Q: What does r2SCAN+rVV10 with HSE06 band edges give for a BaS3(100)/Bi2Se3(0001) heterostructure?
A: The VBO (BaS3 − Bi2Se3) is -0.0891 eV and the CBO (BaS3 − Bi2Se3) is 2.14 eV.

Task: estimate the r2SCAN+rVV10 with HSE06 band edges result for a ZnSe(111)A/CaCd2Sb2(0001) heterostructure, coincidence cell 2.
Answer: VBO (ZnSe − CaCd2Sb2) -1.12 eV and CBO (ZnSe − CaCd2Sb2) 0.640 eV

Task: estimate the r2SCAN+rVV10 result for an AgInS2(110)/AgGaSe2(110) heterostructure, coincidence cell 2 (remark: not checked against measurements).
Answer: VBO (AgInS2 − AgGaSe2) -0.24 eV and CBO (AgInS2 − AgGaSe2) -0.27 eV

Task: estimate the r2SCAN+rVV10 with HSE06 band edges result for a Dy2O3(110)/Rb2S3(100) heterostructure (remark: 4f levels left out).
Answer: VBO (Dy2O3 − Rb2S3) -1.49 eV and CBO (Dy2O3 − Rb2S3) 1.60 eV

Task: estimate the r2SCAN+rVV10 with HSE06 band edges result for a cubic La2O3(110)/LaScO3(100) heterostructure.
Answer: VBO (La2O3 − LaScO3) -0.36 eV and CBO (La2O3 − LaScO3) -1.29 eV

Q: What does r2SCAN+rVV10 with HSE06 band edges give for Ibam SiS2(110) on P4/nmm AgLaOS(001), fit 3?
A: The VBO (SiS2 − AgLaOS) is -2.68 eV and the CBO (SiS2 − AgLaOS) is -1.20 eV.

Task: estimate the r2SCAN+rVV10 with HSE06 band edges result for a MoSe2(0001)/SrBi2Ta2O9(110) heterostructure.
Answer: VBO (MoSe2 − SrBi2Ta2O9) 1.98 eV and CBO (MoSe2 − SrBi2Ta2O9) -0.36 eV

Task: estimate the r2SCAN+rVV10 with HSE06 band edges result for a Sb2S3(100)/BaF2(110) heterostructure, coincidence cell 2.
Answer: VBO (Sb2S3 − BaF2) 3.62 eV and CBO (Sb2S3 − BaF2) -3.43 eV

Task: estimate the r2SCAN+rVV10 with HSE06 band edges result for a BaHBr(001)/Sr2TiO4(001) heterostructure.
Answer: VBO (BaHBr − Sr2TiO4) -1.28 eV and CBO (BaHBr − Sr2TiO4) -0.74 eV

Q: What does r2SCAN+rVV10 with HSE06 band edges give for a ZrSiO4(110)/SnO2(101) heterostructure?
A: The VBO (ZrSiO4 − SnO2) is -0.17 eV and the CBO (ZrSiO4 − SnO2) is 3.46 eV.

Task: estimate the r2SCAN+rVV10 with HSE06 band edges result for a MoSe2(0001)/Mg2NF(001) heterostructure.
Answer: VBO (MoSe2 − Mg2NF) -0.10 eV and CBO (MoSe2 − Mg2NF) -2.37 eV

Task: estimate the r2SCAN+rVV10 with HSE06 band edges result for an InN(11-20)/monoclinic Ga2O3(100) heterostructure.
Answer: VBO (InN − Ga2O3) 1.67 eV and CBO (InN − Ga2O3) -1.81 eV
Experiment gives the interface of Ga2O3 with InN a valence band offset of 0.55 eV (InN's edge is the higher, InN film on beta-Ga2O3, some interfacial oxygen likely, XPS) and a conduction band offset of 3.35 eV (Ga2O3's edge is the higher, InN film on beta-Ga2O3, derived from valence offset with InN gap taken as 0.7 eV, XPS and REELS gap).